Computed values

Q: What does DFT (r2SCAN) give for tetragonal Fe2 La2 O3 S2 in I4/mmm (-1.2% uniaxial strain parallel to [110])?
A: The mean transverse strain is 0.415 %.

Q: What does DFT (r2SCAN) give for wurtzite indium antimonide in P63mc (+1.2% uniaxial strain parallel to [0001])?
A: The mean transverse strain is -0.199 %.

Q: What does DFT (r2SCAN) give for wurtzite InP in P63mc (+1% uniaxial strain along [1-100])?
A: The mean transverse strain is -0.266 %.

Q: What does DFT (r2SCAN) give for NaYO2 in P63/mmc (+2% uniaxial strain along [11-20])?
A: The mean transverse strain is -0.372 %.